When MnNi7 [P-6m2] is calculated with PET-OMat-S (machine-learned potential), the unit cell volume (8 atoms) is 88.50 Å³.